DFT results

DFT-r2SCAN predicts that YAu2Si (Pnma) has a nearest neighbours (Au–Si) of 2.51 Å and a nearest neighbours (Y–Au) of 3.04 Å.
DFT-r2SCAN predicts that Ni5Pt2Si3 (Cmc2_1) has a plasma frequency of 2.82 eV, a rms Fermi velocity of 2.64 ×10⁵ m/s, a resistivity times mean free path of 18.5 ×10⁻¹⁶ Ω m², a lowest plasma frequency of 2.52 eV, a highest plasma frequency of 3.11 eV and a resistivity times mean free path along best axis of 13.9 ×10⁻¹⁶ Ω m².